## MoWTaAg (space group Cmm2)
r²SCAN+SOC results
unit-cell volume: 132.7 Å³
number of atoms in the cell: 8
volume per atom: 16.59 Å³

## Si4CSn2Ge (space group P1)
PBEsol results
cell volume V: 314.3 Å³
number of formula units Z: 2

## Co3HfB (space group Pm-3m)
HSE06 results
volume of the conventional unit cell (5 atoms): 55.06 Å³

## szomolnokite (FeSO4·H2O) (space group C2/c)
rVV10 results
unit cell volume: 368.3 Å³
number of formula units Z: 4

## GaCa3N (space group Pm-3m)
r²SCAN+D3(BJ) results
cell volume (5 atoms): 112.9 Å³

## WMoSTe3 (space group P3m1)
rVV10 results
volume of the unit cell: 146.1 Å³
number of formula units Z: 1
volume per atom: 24.34 Å³

## Hf3CrN4 (space group Pm-3m)
PBEsol results
volume of the conventional unit cell (8 atoms): 87.88 Å³
volume per atom: 10.99 Å³

## AlMg2NaS4 (space group I-42m)
r²SCAN+D3(BJ) results
unit cell volume (16 atoms): 356.0 Å³

## Zn2SSe (space group P-4m2)
PBE results
unit cell volume: 86.84 Å³
number of formula units Z: 1
volume per atom: 21.71 Å³

## LiMnO(AsO4) (space group P-1)
r²SCAN+U results
unit cell volume: 165.6 Å³
number of formula units Z: 2
volume per atom: 10.35 Å³

## Ti2N (space group P-3m1)
HSE12s results
conventional cell volume (Z = 1): 36.19 Å³

## Bi4TeSe5 (space group Cm)
HSE06+D3(BJ) results
cell volume: 562.9 Å³
number of formula units Z: 2

## ZrSSe (space group P3m1)
vdW-DF-C09 results
volume of the unit cell: 69.54 Å³
number of formula units Z: 1

## Sn4SiS4Se6 (space group P3m1)
optB88-vdW results
unit cell volume (15 atoms): 372.4 Å³

## GeSi4C4Sn (space group P3m1)
PBE results
unit cell volume (10 atoms): 134.3 Å³
volume per atom: 13.43 Å³

## rock-salt CdS
PBE results
conventional cell volume (Z = 4): 165.3 Å³

## Nb2O5 (space group Pmmn)
MACE-MPA-0+D3(BJ) (machine-learned potential) results
unit cell volume: 202.9 Å³
number of formula units Z: 2

## ZnLa2SrO5 (space group Pnma)
r2SCAN results
cell volume (36 atoms): 558.0 Å³

## fluorite-type Ga2Au
PBEsol results
unit cell volume (Z = 4): 225.0 Å³

## CuLi2PS4 (space group I-42m)
SOGGA11 results
unit cell volume: 286.8 Å³
number of atoms in the cell: 16

## BeCuS2 (space group P-4m2)
MACE-MPA-0 (machine-learned potential) results
conventional cell volume: 65.15 Å³
number of atoms in the cell: 4

## ZrSnO4 (space group I-4m2)
PET-OMat-S (machine-learned potential) results
volume of the conventional unit cell: 174.1 Å³
number of formula units Z: 2
volume per atom: 14.50 Å³

## PbSnGe2CSi3 (space group Pm)
HSE12s results
unit-cell volume: 173.9 Å³
number of formula units Z: 1

## Sr2SSe (space group R3m)
PET-OMAD-S (machine-learned potential) results
volume of the unit cell (hexagonal axes): 339.6 Å³
number of formula units Z: 3
volume per atom: 28.30 Å³

## CsCl-type TlBr (space group Pm-3m)
PBE results
unit cell volume (Z = 1): 66.52 Å³
volume per atom: 33.26 Å³

## Cs3SbO4 (space group I-43m)
r²SCAN+rVV10 results
unit cell volume (16 atoms): 398.6 Å³
volume per atom: 24.91 Å³

## Ga3Pt4La2Ge (space group P-4m2)
r2SCAN results
volume of the unit cell: 195.1 Å³
number of formula units Z: 1

## ScTi2InC (space group P4/mmm)
rev-vdW-DF2 results
volume of the conventional unit cell (Z = 1): 80.62 Å³

## GaInS2 (space group R3m)
PET-OMAD-S+D3(BJ) (machine-learned potential) results
unit-cell volume (hexagonal axes): 268.3 Å³
number of formula units Z: 3

## PtRh3Ir2Ti2 (space group Fmmm)
r2SCAN results
unit-cell volume (32 atoms): 454.4 Å³

## CrSi3 (space group C2/m)
r2SCAN results
volume of the conventional unit cell: 2065 Å³
number of atoms in the cell: 144

## α-GeSe (space group Pnma)
rev-vdW-DF2 results
volume of the conventional unit cell: 187.6 Å³
number of atoms in the cell: 8